Formula & Space group & Theory & Cell volume V [Å³] & Number of atoms in the cell \\
\hline
Ca$_2$FeNbO$_6$ & P2$_1$/c & r²SCAN+U & 233.8 & 20 \\